## Ga2In2As3Sb (space group Cm, No. 8)
PBEsol results
formation energy: -0.15 eV per atom

## MAX-phase Ti2CGe, neutral vacant C site (Va_{C}), 32-atom cell, from the pure elements
LDA results
remark: doubtful: it includes the strain energy of another functional's geometry
formation energy: 3.18 eV